Calculated properties

With DFT (r2SCAN), we obtain for BaMg4AgIn2 in R-3m a Vzz at the Ba nucleus of -2.39 ×10²¹ V/m², a Ba-site field-gradient asymmetry parameter of 0.00, a magnitude of CQ(Ba) of 13.7 MHz, a highest-frequency Ba NQR line of 6.83 MHz, a Vzz at the Ag nucleus of 3.86 ×10²¹ V/m² and an Ag-site field-gradient asymmetry parameter of 0.00.